First-principles data

CrFeO3 (space group R3c) was studied in DFT (PBEsol), where its net moment per formula unit equals 0.00 μB.
orthorhombic NiRuTaO₆ (space group Cmmm, no. 65) was studied in hybrid DFT (HSE06), where its net magnetic moment equals 1.00 μB per formula unit.
Within r2SCAN0, CsLiF2 (space group Ima2) is found to have a total spin moment of 0.00 μB per formula unit.
Within DFT (r2SCAN), cubic Sm₄IrTl (space group F4̄3m, no. 216) (remark: 4f moments left out) is found to have a total magnetic moment of 0.00 μB/formula unit.
Within HSE06+D3, trigonal In₂Se₃ (space group P3̄m1, no. 164) is found to have a total spin moment of 0.00 μB/formula unit.
Within r2SCAN+rVV10, rhombohedral RbEuS₂ (space group R3̄m, no. 166) (remark: the magnetic order is undecided) is found to have a total spin moment per formula unit of 6.0 μB.
FeCoPd (space group P3m1) was studied in DFT (PBE) (remark: another spin order may be lower), where its net magnetisation equals 4.82 μB per formula unit.
Within MS2, full-Heusler Cu₂MnIn is found to have a net moment per formula unit of 4.0 μB.